AlBSb₂ (R3m) was studied in PBEsol, where its unit cell volume (hexagonal axes, 24 atoms) equals 560.9 Å³.
Within optPBE-vdW, InRuF₆ (R-3m) (remark: not the ground state) is found to have a unit cell volume (hexagonal axes, Z = 3) of 378.0 Å³.
Within r2SCAN, B1 LiBr is found to have a unit cell volume (Z = 4) of 164.6 Å³.
Within r2SCAN, LiOH (R3m) is found to have a unit cell volume (hexagonal axes) of 68.30 Å³, a number of formula units Z of 3 and a volume per atom of 7.589 Å³.
HfTaN₂ (P3m1) was studied in SevenNet-0 (machine-learned potential), where its unit cell volume (Z = 3) equals 167.6 Å³.
Within PBE, Au₂Yb (I4/mmm) is found to have a unit cell volume (Z = 2) of 128.8 Å³ and a volume per atom of 21.46 Å³.
Within WC, HgCd₃S₄ (Amm2) is found to have a unit cell volume of 394.1 Å³ and a number of formula units Z of 2.
Within r2SCAN, L12 Sn₃La (Pm-3m) is found to have a unit cell volume of 110.1 Å³ and a number of formula units Z of 1.
Within r2SCAN, InZrSeS (R3m) is found to have a unit cell volume (hexagonal axes) of 296.7 Å³, a number of formula units Z of 3 and a volume per atom of 24.73 Å³.
Within PET-OMAD-S+D3(BJ) (machine-learned potential), Ca₂RbAsSe (I-4m2) is found to have a unit cell volume of 381.9 Å³ and a number of formula units Z of 2.
Within PBEsol, V₄Sb₂H (I4/mmm) is found to have a unit cell volume (Z = 2) of 199.6 Å³.
Within r2SCAN, ErYSe2 (P4/mmm) is found to have a unit cell volume (4 atoms) of 93.36 Å³ and a volume per atom of 23.34 Å³.